Calculated properties

r²SCAN gives SrAgPoF in P4/nmm a calculated spin-orbit-corrected direct band-gap energy of 0.44 eV.
r²SCAN gives Sr2PbPtO6 in #14 a calculated spin-orbit-corrected direct band-gap energy of 0.57 eV.